First-principles data

GaRuBaP (P4/nmm) was studied in r²SCAN, where its resistivity–mean free path product along the worst axis equals 228 ×10⁻¹⁶ Ω m².
SnMg4Se2Te3 (R3m) (-1% biaxial strain in the (0001) plane) was studied in GGA-PBEsol, where its lowest ω_opt(Γ) (< 0 if imaginary) equals 47.32 cm^-1.
Sc2Ag4Zn3 (Fmmm) was studied in r²SCAN, where its principal EFG component Vzz at the Sc site equals 1.27 ×10²¹ V/m², its Sc-site field-gradient asymmetry parameter equals 0.34, its magnitude of e²qQ/h at the Sc site equals 6.74 MHz, its maximum scandium nuclear quadrupole resonance (NQR) frequency equals 1.43 MHz, its principal EFG component Vzz at the Ag site equals -4.07 ×10²¹ V/m² and its Ag-site field-gradient asymmetry parameter equals 0.76.
Within HSE06 + spin-orbit coupling, electrons as charge carriers in Sb4O5Br2 (P21/c) is found to have a maximum S²σ/τ at 300 K for abs(S) ≥ 100 μV/K of 4.4 ×10¹⁰ W/(m K² s) and a maximum S²σ/τ at 600 K for abs(S) ≥ 100 μV/K of 17 ×10¹⁰ W/(m K² s).
Within HSE06, Ba2FeUO6 (Fm-3m) is found to have a calculated band gap of 2.8 eV.
Within r²SCAN, ordered Hf0.5Zr0.5Pd (P4/mmm) is found to have a volume per atom of 18 Å³ per atom.
IrRhNbTa (I-4m2) was studied in r²SCAN, where its reflectivity at 450 nm equals 61 %, its reflectivity at 550 nm equals 58 %, its reflectivity at 633 nm equals 52 % and its reflectivity at 650 nm equals 50 %.
Within r2SCAN + spin-orbit coupling, hole transport in tin(II) phosphite (Cc) is found to have a 600 K Seebeck coefficient when doped to 1e+18 carriers per cubic centimeter of 662 uV/K, a 600 K Seebeck coefficient when doped to 1e+19 carriers per cubic centimeter of 464 uV/K, a 600 K Seebeck coefficient when doped to 1e+20 carriers per cubic centimeter of 269 uV/K and a 600 K Seebeck coefficient when doped to 1e+21 carriers per cubic centimeter of 99 uV/K.
Bi2BaB4O10 (P21/c) was studied in r²SCAN, where its elastic modulus c11 equals 237 GPa, its elastic modulus c12 equals 67.6 GPa, its elastic modulus c13 equals 53.1 GPa, its elastic modulus c22 equals 186 GPa, its elastic modulus c23 equals 33.6 GPa and its elastic modulus c33 equals 96.5 GPa.
NaBrCl3 (P1) was studied in r2SCAN+rVV10, where its electron effective mass along [110] equals 0.75 m₀ and its electron mass 6° off the [101] direction equals 38 m₀.
An interstitial hydrogen atom in InMg2LiSe4 (Pmn21) was studied in r2SCAN+rVV10 with HSE06 band edges, where its (1+/1−) thermodynamic transition level above the valence band edge equals 2.00 eV and its (1+/1−) thermodynamic transition level below the conduction band edge equals 1.10 eV.
Within r²SCAN, beta-Ni3Sb (Fm-3m) is found to have a reflectivity at 450 nm of 39 %, a reflectivity at 550 nm of 36 %, a reflectivity at 633 nm of 45 % and a reflectivity at 650 nm of 48 %.
GaBe2Si2N5 (C2221) was studied in r²SCAN, where its calculated band gap equals 4.1 eV.
PtNi7Si8 (P-1) (at 300 K) was studied in r²SCAN (remark: metallic, and in good metals electrons carry most of the heat; the lattice part leaves out scattering by electrons, so may be too high), where its lattice thermal conductivity κL equals 4.9 W/mK, its isotopically pure lattice thermal conductivity equals 4.9 W/mK, its phonon thermal conductivity κph in grains of size 100 nm equals 3.1 W/mK, its lattice contribution to the thermal diffusivity equals 1.7 mm²/s, its volumetric heat capacity at constant volume equals 2.94 MJ/(m³ K) and its heat-capacity-weighted anharmonic linewidth (% of frequency) equals 1.2.
VNi3Pd12 (P4/mmm) was studied in r²SCAN, where its cohesive energy (E_coh) equals 4.29 eV atom⁻¹ and its mass density equals 11.03 g/cm³.
Within r²SCAN, Sc6SbSe2S3 (C2/m) is found to have an enthalpy of formation of -1.8 eV atom⁻¹.
AlHg2 (Cmmm) was studied in HSE06, where its enthalpy of formation equals 0.2 eV atom⁻¹.
Pt9La2Ba (R-3m) was studied in r²SCAN, where its mean Bader atomic volume of barium equals 21.9 Å^3, its mean Bader atomic volume of lanthanum equals 19.6 Å^3 and its mean Bader atomic volume of platinum equals 19.4 Å^3.
URhGeO (P4/nmm) was studied in HSE06, where its calculated band gap equals 0.0 eV.
WTa7 (Cmmm) (-2% uniaxial strain along [100]) was studied in GGA-PBEsol, where its volume per atom equals 17 Å³ per atom.
Within r2SCAN+U, a Fe4Bi3GdO12(010) slab (Pm) (remark: may be polar) is found to have a surface energy σ of 1.1 J/m².
Within r²SCAN, Pt2Sr2Ba (P4/mbm) is found to have a resistivity–mean free path product along the worst axis of 70.7 ×10⁻¹⁶ Ω m².
Within r²SCAN, Zn2CuZr (Cmcm) is found to have a reflectivity at 450 nm of 56 %, a reflectivity at 550 nm of 58 %, a reflectivity at 633 nm of 55 % and a reflectivity at 650 nm of 55 %.
Within r2SCAN+U, double perovskite PtCoLa2O6 is found to have an electron occupation of the 5d subshell per platinum atom of 7.6, a centroid of the occupied Pt 5d PDOS (E_VBM = 0) of -3.75 eV, an electron occupation of the 2p subshell per oxygen atom of 4.9 and a centroid of the occupied O 2p PDOS (E_VBM = 0) of -3.14 eV.
Within r2SCAN+rVV10, P42/mnm MoO2(100) on R-3m RbNdO2(0001) is found to have a shortest distance across the interface of 2.79 Å and a dipole potential step across the interface of 4.29 eV.
Within r2SCAN+rVV10, CmH2Br (R-3m) is found to have a principal EFG component Vzz at the Br site of 2.97 ×10²¹ V/m², a Br-site field-gradient asymmetry parameter of 0.03, a magnitude of e²qQ/h at the Br site of 22.2 MHz and a maximum bromine nuclear quadrupole resonance (NQR) frequency of 11.1 MHz.
Within r2SCAN+rVV10, TbSeBr (Pmmn) is found to have an electron occupation of the 5d subshell per terbium atom of 1.8, an electron occupation of the 4p subshell per selenium atom of 4.7, a centroid of the occupied Se 4p PDOS (E_VBM = 0) of -1.47 eV, an electron occupation of the 4p subshell per bromine atom of 5.4 and a centroid of the occupied Br 4p PDOS (E_VBM = 0) of -2.17 eV.
NaH3N3C3O3Cl (R3m) was studied in GGA-PBEsol, where its volume per atom equals 14 Å³ per atom.
BiNiAtO6 (P-31c) was studied in r2SCAN+U, where its electron occupation of the 6s subshell per bismuth atom equals 1.8, its centroid of the occupied Bi 6s PDOS (E_VBM = 0) equals -8.50 eV, its electron occupation of the 6p subshell per bismuth atom equals 1.1, its centroid of the occupied Bi 6p PDOS (E_VBM = 0) equals -4.46 eV, its electron occupation of the 3d subshell per nickel atom equals 8.2 and its centroid of the occupied Ni 3d PDOS (E_VBM = 0) equals -2.98 eV.
Within r²SCAN, In3Cu2Ca (P6/mmm) is found to have an Im ε_inter at ħω = 0.5 eV of 18, an Im ε_inter at ħω = 0.75 eV of 19, an Im ε_inter at ħω = 1 eV of 41, an Im ε_inter at ħω = 1.25 eV of 51, an Im ε_inter at ħω = 1.5 eV of 28 and an Im ε_inter at ħω = 2 eV of 18.
Within r²SCAN, Ga3Ni2Sc2 (C2/m) is found to have an elastic modulus c44 of 99.6 GPa, an elastic modulus c55 of 67.6 GPa, an elastic modulus c66 of 50.3 GPa, an elastic modulus c15 of 3.5 GPa, an elastic modulus c25 of -11.2 GPa and an elastic modulus c35 of 29.9 GPa.
Within r2SCAN+rVV10, PbZrBr6 (C2/m) is found to have an energy above the convex hull of 33 meV atom⁻¹, a cohesive energy (E_coh) of 3.60 eV atom⁻¹, a mass density of 4.84 g/cm³ and an energy of formation including the spin-orbit interaction of -1.314 eV atom⁻¹.